Y3IrO6 in R-3, holes / r²SCAN + SOC (remark: The holes are so heavy that they may hop rather than move in bands, which the calculation assumes) / Seebeck coefficient at room temperature and a carrier concentration of 1e+18 cm⁻³: 764 μV K⁻¹ / Seebeck coefficient at room temperature and a carrier concentration of 1e+19 cm⁻³: 565 μV K⁻¹ / Seebeck coefficient at room temperature and a carrier concentration of 1e+20 cm⁻³: 366 μV K⁻¹ / Seebeck coefficient at room temperature and a carrier concentration of 1e+21 cm⁻³: 156 μV K⁻¹
chalcopyrite ZnSiP2 in I-42d, +1.6% uniaxial strain along [100] / DFT-r2SCAN / E_strained − E_unstrained: 1.626 meV/atom / axial stress under uniaxial loading (tensile positive): 1.786 GPa
MgRh3Al2 in P4/mmm / DFT-r2SCAN / bulk elastic modulus: 177 GPa
beryllium cadmium mercury telluride (Be2Cd2HgTe5) in R3m / PET-OMat-S+D3(BJ) (machine-learned potential) / E_f: -0.19 eV per atom
intermetallic YCoAl in P-62m / DFT-r2SCAN / mean atomic volume: 18.1 Å3/atom
Ta14V in P42/mnm / DFT-r2SCAN / plasma frequency ωp: 1.75 eV / r.m.s. Fermi speed: 1.65 ×10⁵ m/s / ρλ: 30.5 ×10⁻¹⁶ Ω m² / ωp,min: 1.74 eV / maximum plasma frequency: 1.76 eV / ρ × λ (best axis): 29.9 ×10⁻¹⁶ Ω m²
Ba4 In2 S5 Te2 in P4/mbm, at 300 K / r²SCAN+rVV10 / cubic force at classical thermal amplitudes (% of harmonic): 20 / Γ_4ph as a percentage of Γ_total for heat-carrying phonons: 7 / wave-like tunneling share of κL in percent: 9
calcium platinum phosphide (CaPtP) in P213 / DFT-r2SCAN / E_f: -1.25 eV per atom
francium americium fluoride (FrAmF6) in R-3 / DFT-r2SCAN / net spin moment: 0.50 μB/atom
vanadium boride (VB3) in R-3m, neutral B interstitial, 32-atom cell, V-rich / r²SCAN+rVV10 (remark: doubtful: it includes the strain energy of another functional's geometry) / ΔEf: 3.12 eV
Ta4NiGa in I422 / DFT-r2SCAN / Ta 5d contribution to N(EF) in states per eV per Ta atom: 0.90 / Ni 3d contribution to N(EF) in states per eV per Ni atom: 0.65 / Ga 4s contribution to N(EF) in states per eV per Ga atom: 0.030 / Ga 4p contribution to N(EF) in states per eV per Ga atom: 0.27
CuGeO3 in R-3 / r²SCAN+U / shear modulus: 25 GPa / elastic modulus: 69 GPa